Ba4ZrO6 in R-3c, Ce substitutional on Ba (Ce_Ba) by the study of a defect in HSE06 (with r2SCAN's lattice and size correction) => defect's donor level by HSE06, below the conduction-band bottom 0.40 eV, defect's deepest level by HSE06, from the nearer band edge 2.28 eV
Ga27As26N in P1, Pb on Ga's site by the study of a defect in HSE06 (with r2SCAN's lattice and size correction) => defect's donor level by HSE06, below the conduction-band bottom 0.42 eV, defect's acceptor level by HSE06, above the valence-band top 0.84 eV, defect's deepest level by HSE06, from the nearer band edge 0.42 eV